Q: What does HSE06 give for Aurivillius-phase barium bismuth tantalate (No. 139)?
A: The theoretical E<sub>gap</sub> is 3.62 eV.